DFT results

With DFT (r2SCAN), we obtain for monoclinic Ni3GeP in No. 8 a unit cell volume (20 atoms) of 241.4 Å³.
Calculations on ThSi2-type yttrium disilicide with r2SCAN+SOC yield a unit cell volume of 230.1 Å³, a number of formula units Z of 4 and a volume per atom of 19.18 Å³.
Calculations on tetragonal InSc2YN4 in No. 119 with DFT (PBEsol) yield a unit cell volume (16 atoms) of 197.9 Å³.
Calculations on trigonal Ge3TeSe2 in No. 164 with r2SCAN+rVV10 yield a unit cell volume (12 atoms) of 302.9 Å³ and a volume per atom of 25.24 Å³.
Calculations on orthorhombic W5Nb2Ta in No. 65 with PET-MAD-S 1.6 (machine-learned potential) yield a unit cell volume of 533.9 Å³ and a number of atoms in the cell of 32.
Calculations on orthorhombic InPd3As3 in No. 36 with r2SCAN+rVV10 yield a unit cell volume of 1023 Å³ and a number of atoms in the cell of 56.
Calculations on YAgTe2 in P-421m with r2SCANh yield a unit cell volume (Z = 2) of 239.4 Å³.
Calculations on trigonal PuFeAcO6 in No. 149 with r2SCAN+U yield a unit cell volume (Z = 1) of 136.1 Å³ and a volume per atom of 15.12 Å³.
With hybrid DFT (HSE06), we obtain for tetragonal Nb2Ni2Si3Ge in No. 99 a unit cell volume of 107.8 Å³, a number of formula units Z of 1 and a volume per atom of 13.47 Å³.
Calculations on tetragonal BiVZr in No. 139 with hybrid DFT (HSE06) yield a unit cell volume of 261.0 Å³, a number of formula units Z of 4 and a volume per atom of 21.75 Å³.
Calculations on tetragonal TiHf3S8 in No. 121 with DFT (PBE) yield a unit cell volume of 487.0 Å³ and a number of formula units Z of 2.
With SevenNet-l3i5 (machine-learned potential), we obtain for orthorhombic PtRu5CoTa5 in No. 44 a unit cell volume of 374.2 Å³ and a number of atoms in the cell of 24.
Calculations on SnSi5Ge6 in P3m1 with GFN1-xTB (tight binding) yield a unit cell volume (Z = 1) of 286.3 Å³.
Calculations on wurtzite indium phosphide in No. 186 with OFR2 yield a unit cell volume of 101.7 Å³ and a number of atoms in the cell of 4.
Calculations on HfNb7N8 in P2/m with DFT (PBEsol) yield a unit cell volume of 169.4 Å³, a number of formula units Z of 1 and a volume per atom of 10.59 Å³.
Calculations on tetragonal CuRh2Ge in No. 123 with DFT (r2SCAN) yield a unit cell volume (Z = 1) of 52.52 Å³.
Calculations on trigonal CuMnTe2 in No. 164 with PET-OMat-S (machine-learned potential) yield a unit cell volume of 87.40 Å³, a number of formula units Z of 1 and a volume per atom of 21.85 Å³.
Calculations on orthorhombic CrRbF5 in No. 26 with r2SCAN+U yield a unit cell volume (Z = 4) of 430.4 Å³.
With DFT (r2SCAN), we obtain for SrIn2O4 in Pnma a unit cell volume of 372.1 Å³ and a number of formula units Z of 4.
Calculations on monoclinic InPt2F8 in No. 12 with DFT (PBEsol) yield a unit cell volume of 330.2 Å³ and a number of formula units Z of 2.
Calculations on SiSn in I-4m2 with DFT (PBEsol) yield a unit cell volume of 84.07 Å³, a number of atoms in the cell of 4 and a volume per atom of 21.02 Å³.
With SevenNet-0 (machine-learned potential), we obtain for tetragonal Hf2CN in No. 123 a unit cell volume of 48.40 Å³ and a number of formula units Z of 1.
Calculations on Ti3Ga2O in P4132 with DFT (r2SCAN) yield a unit cell volume of 317.8 Å³, a number of formula units Z of 4 and a volume per atom of 13.24 Å³.
Calculations on monoclinic Bi5Sb3Se12 in No. 6 with PET-OMAD-S (machine-learned potential) yield a unit cell volume (Z = 1) of 542.3 Å³.